First-principles data

GaHg2AgTe4 (I-42m, no. 121)
functional: r2SCAN+rVV10
number of 4d electrons per silver atom in filled states: 9.9
centre of gravity of the occupied Ag 4d states with respect to the top of the valence band: -3.87 eV
number of 5d electrons per mercury atom in filled states: 10
centre of gravity of the occupied Hg 5d states with respect to the top of the valence band: -7.07 eV
number of 4s electrons per gallium atom in filled states: 1.1
centre of gravity of the occupied Ga 4s states with respect to the top of the valence band: -7.40 eV

AgSbSO2F6 (010) surface (P21/c, no. 14), O (out of SO) termination above F, F, O, S (out of SO) and 2 F, from the bulk band edges
functional: hybrid DFT (HSE06)
E_vac − E_CBM: 4.9 eV

SnMnLaBaO6 (Cm, no. 8)
functional: hybrid DFT (HSE06)
computed minimum direct energy gap: 2.69 eV
computed band gap with SOC: 2.11 eV

amorphous silicon lanthanum boron phosphorus oxide (La/(Si+La+B+P) = 0.21, B/(Si+La+B+P) = 0.19, P/(Si+La+B+P) = 0.1)
functional: r2SCAN+rVV10
remark: a learned potential made the glass
phonon heat capacity C_v(500 K) in the harmonic approximation: 0.725 kJ/(kg K)
phonon heat capacity C_v(600 K) in the harmonic approximation: 0.769 kJ/(kg K)

chromium monoxide (P-62m, no. 189)
functional: r2SCAN+SOC
remark: not the ground state
net spin moment: 1.8 μB per atom

RePd5 (Cmmm), -1.2% biaxial strain in the (001) plane
functional: optPBE-vdW
cell volume per atom: 15 Å³ per atom

Cu2PO4 (P-1, no. 2)
functional: PBEsol+U
remark: without LO-TO splitting
highest optical phonon frequency at Γ: 1138 cm-1

CdBa2SbP (P21/m, no. 11)
functional: r2SCAN+rVV10 shifted to the HSE06 gap
zero-frequency electronic refractive index: 3.04
ε_inf: 9.23
optical constant n at 589 nm: 3.90
long-wavelength birefringence: 0.461
double refraction for 589 nm light: 0.687
optical absorption edge at 1 μm⁻¹ (direct transitions only): 1.50 eV

Mo2W5V4 (C2/m, no. 12)
functional: DFT (r2SCAN)
color coordinate L*: 80
color coordinate a*: 1
b* coordinate in CIELAB colour space: 1
CIELAB chroma C*: 1

CrSrTl2Cl6 (P-1, no. 2)
functional: r2SCAN+U+rVV10
magnetic polarization J: 0.17 T

Bi2Sc2K2Se (I4/mmm, no. 139)
functional: r2SCAN+rVV10
number of 3p electrons per potassium atom in filled states: 6.0
DOS-weighted average of E − E_F over occupied K 3p states: -15.06 eV
number of 3d electrons per scandium atom in filled states: 1.8
DOS-weighted average of E − E_F over occupied Sc 3d states: -2.54 eV
number of 6s electrons per bismuth atom in filled states: 1.8
DOS-weighted average of E − E_F over occupied Bi 6s states: -10.31 eV

Rh2Si (Pnma, no. 62)
functional: DFT (r2SCAN)
ε_1 at 633 nm: -3.3
imaginary permittivity ε″ at 633 nm: 22

W5Nb4 (I4/mmm, no. 139), +2.4% uniaxial strain along [110]
functional: PET-OMAD-S (machine-learned potential)
elastic strain energy: 5.692 meV per atom
axial stress under uniaxial loading (tensile positive): 4.663 GPa

CuMg2P2O8 (P-1, no. 2)
functional: r2SCAN+U
Curie-Weiss temperature θ_CW: 3.7 K

Sc3As2S (Immm, no. 71), at 20 GPa
functional: DFT-LDA
density of states within about 0.2 eV of the Fermi energy: 0.259 states/eV per atom

Cu2ScGe2 (P4/nmm, no. 129)
functional: DFT (r2SCAN)
hyperbolic spectral bandwidth Δ(ħω): 0.00 eV
avg. Im ε_inter for λ from 800 to 2500 nm: 31